Calculated properties

## SnCoLa2 [Pnma]
hybrid DFT (HSE06) results
remark: another spin order may be lower
net magnetic moment per formula unit: 0.90 μB